## SrTaN2 [R-3m]
r²SCAN results
net magnetic moment: 0.00 μB per formula unit

## yttrium oxychloride (YOCl) [Pmmn]
optB86b-vdW results
total spin moment: 0.00 μB/formula unit

## Al$_{2}$Pt$_{2}$CoCrTi$_{2}$ [Pmmm]
GGA-PBEsol results
remark: another spin order may be lower
total spin moment: 0.70 μB per formula unit

## CoPdNi2 [P4/mmm]
HISS results
remark: doubtful: it relaxed to a cell whose proportions differ from the given one's by over 8%
total magnetic moment: 4.34 μB per formula unit

## 1T-cobalt diselenide
r²SCAN+rVV10 results
total spin moment: 0.00 μB/formula unit

## cesium hydride (CsH) [Cmme]
r²SCAN results
total magnetic moment: 0.00 μB per formula unit

## CuBa$_{4}$O$_{5}$ [I4/m]
BEEF-vdW results
remark: another spin order may be lower
total spin moment: 1.0 μB per formula unit

## Ta$_{8}$CuY$_{4}$KCs$_{2}$O$_{28}$ [C2]
HSE results
magnetic moment: 0.00 μB/formula unit

## Fe$_{2}$LuCP [Cmcm]
r²SCAN results
total spin moment: 0.00 μB/formula unit

## Ta$_{2}$SiAs$_{2}$ [I$\bar{4}$m2]
r²SCAN results
total magnetic moment: 0.00 μB per formula unit

## Ni$_{2}$MnHf$_{2}$ [Immm]
BEEF-vdW results
remark: another spin order may be lower
net magnetic moment per f.u.: 2.79 μ_B

## CrTi$_{2}$Ag$_{6}$F$_{18}$ [P$\bar{3}$m1]
r²SCAN results
remark: another spin order may be lower
net moment: 2.00 μB/formula unit

## TiCa$_{4}$N$_{4}$ [P$\bar{1}$]
HSE06+D3 results
magnetic moment: 0.00 μB/formula unit

## MoZrHfO$_{6}$ [Cm]
MS0 results
remark: another spin order may be lower
net magnetic moment: 2.00 μB per formula unit

## KAcCoO4 [P21/m]
r²SCAN+U results
total spin moment: 0.00 μB per formula unit

## corundum-type gallium(III) oxide
r²SCAN results
net magnetic moment: 0.00 μB per formula unit

## Tl2Ba2CaCu2O8 [I4/mmm]
r²SCAN results
total magnetic moment per formula unit: 0.00 μB

## NbFeRbTe$_{3}$ [P2$_{1}$/m]
r²SCAN+rVV10 results
net magnetic moment: 2.00 μB per formula unit

## TlHg$_{2}$Ca$_{4}$KC$_{16}$ [C2/m]
r²SCAN+rVV10 results
total magnetic moment: 0.00 μB/formula unit

## NiAu4S3 [Pm]
r²SCAN+rVV10 results
total spin moment: 0.00 μB/formula unit

## Al$_{4}$Ru$_{5}$Co$_{3}$Ta$_{4}$ [P$\bar{4}$3m]
HSE results
remark: another spin order may be lower
net magnetic moment: 3.00 μB per formula unit

## ZnHgRbF$_{6}$ [F$\bar{4}$3m]
r²SCAN results
remark: the magnetic order is undecided
magnetic moment: 0.27 μB per formula unit

## UBi2 [P4/nmm]
PBEsol+SOC results
remark: not the ground state
net magnetic moment: 1.56 μB/formula unit

## TiBe12 [I4/mmm]
vdW-DF3-opt2 results
net moment: 0.00 μB/formula unit

## CuGa$_{2}$Se$_{4}$O$_{12}$ [P2$_{1}$/c]
r²SCAN+U+rVV10 results
remark: the magnetic order is undecided
magnetic moment: 0.00 μB per formula unit

## MnLiP [P4$_{2}$22]
r²SCAN+rVV10 results
net magnetic moment per f.u.: 0.00 μ_B

## Fe$_{3}$Cr$_{3}$Ge$_{2}$ [Amm2]
GGA-PBEsol results
remark: another spin order may be lower
net moment: 6.18 μB/formula unit

## AuNb$_{2}$TaC$_{2}$S [R3m]
GGA-PBEsol results
magnetic moment per formula unit: 0.00 μB

## Ga$_{2}$Co$_{2}$Sc$_{3}$P$_{4}$ [P$\bar{3}$m1]
GGA-PBE results
net moment: 0.00 μB/formula unit

## Zr$_{15}$CoO$_{32}$ [P1]
PBE0 results
remark: the magnetic order is undecided
magnetic moment: 5.00 μB per formula unit

## VZrO [P4/nmm]
r²SCAN results
remark: the magnetic order is undecided
total magnetic moment: 0.00 μB/formula unit

## SmYO2F2 [R3m]
r²SCAN results
remark: another spin order may be lower
net magnetic moment per f.u.: 5.00 μ_B